First-principles data

At the hybrid DFT (HSE06) level, a LiRbF₂(001) slab in C2/c, No. 15 (top layer Rb, then F, from the bulk band edges) shows a surface IP of 7.99 eV. According to r²SCAN+rVV10, RbTlSiSeS2 in C2/m has an electron density-of-states effective mass of 1.8 m0, a CB effective density of states at 300 K of 5.9e+19 cm⁻³, a gap to the next-higher conduction band of 0.76 eV, an effective mass (holes) of 1.0 m0, a density of states effective mass of holes of 3.5 m0 and a valence-band effective DOS at 300 K of 1.7e+20 cm⁻³. According to r²SCAN with spin–orbit coupling, electrons in the conduction band of InScTe₃ in Cmc2₁, No. 36 (remark: The undoped crystal's own electrons and holes change the coefficient by 10 μV/K or more up to 10¹⁸ per cm³ at 600 K and up to 10¹⁹ at 900 K, and the second set's often at heavier doping and lower temperature too. Those values hang on the gap, and on giving electrons and holes the same relaxation time. r2SCAN usually makes a gap too narrow. HSE06 gives these bands a gap of 0.86 eV) has a S (900 K, doping 1e+18 cm⁻³) of -42 uV/K, a S (900 K, doping 1e+19 cm⁻³) of -300 uV/K, a S (900 K, doping 1e+20 cm⁻³) of -269 uV/K and a S (900 K, doping 1e+21 cm⁻³) of -94 uV/K. According to HSEsol, InGaSe3 in Cmc21 has an electron effective mass of 0.14 m0. At the DFT (PBEsol) level, substitutional antimony on the bismuth site (SbBi) (3-fold site) in TiBi₂CaO₆ in R3, No. 146 (1 in 6) shows a ΔE_sub of -0.02 eV. At the DFT (PBEsol) level, CaAg2Sn in P4/mmm shows a mean atomic volume of 21.4 A^3/atom. At the r²SCAN+rVV10 level, PrHAt2 in R3m (remark: 4f levels left out) shows an energy above the hull (EAH) of 0.0 meV atom⁻¹, a density ρ of 7.61 g/cm3 and a SOC-corrected formation energy of -1.158 eV per atom. At the MACE-MPA-0 (machine-learned potential) level, SnGeO₄ in P2₁/c, No. 14 shows a mean atomic volume of 11.1 A^3/atom. At the DFT (PBEsol) level, Fe7Co5MnNi in P4mm shows a density ρ of 8.662 g/cm3, an average distance from each atom to its closest neighbor of 2.417 angstrom, an a-axis lattice constant of 2.800 angstrom, a c-axis lattice parameter of 19.54 angstrom and an average distance from the Mn site to its 12 nearest neighbors of 2.542 angstrom. At the r²SCAN with spin–orbit coupling level, electrons in the conduction band of Cs₂Te₅ in Cmcm, No. 63 (remark: The undoped crystal's own electrons and holes change the coefficient by 10 μV/K or more up to 10¹⁸ per cm³ at 600 K and up to 10¹⁹ at 900 K, and the second set's often at heavier doping and lower temperature too. Those values hang on the gap, and on giving electrons and holes the same relaxation time. r2SCAN usually makes a gap too narrow. HSE06 gives these bands a gap of 0.83 eV) shows a S (300 K, doping 1e+18 cm⁻³) of -466 uV/K, a S (300 K, doping 1e+19 cm⁻³) of -270 uV/K, a S (300 K, doping 1e+20 cm⁻³) of -102 uV/K and a S (300 K, doping 1e+21 cm⁻³) of -40 uV/K. According to DFT (r2SCAN), sulvanite-type copper vanadium selenide has a mean atomic volume of 21.7 A^3/atom. According to r²SCAN and r²SCAN+rVV10, AlAgP₂S₆ in C2, No. 5 (remark: signs depend on the cell's orientation) has an electronic contribution to the electro-optic coefficient r61 of 1.54 pm/V, an electronic contribution to the electro-optic coefficient r12 of 1.54 pm/V, an electronic contribution to the electro-optic coefficient r22 of -1.40 pm/V, an electronic contribution to the electro-optic coefficient r32 of 0.23 pm/V, an electronic contribution to the electro-optic coefficient r43 of 0.14 pm/V and an electronic contribution to the electro-optic coefficient r52 of 0.03 pm/V.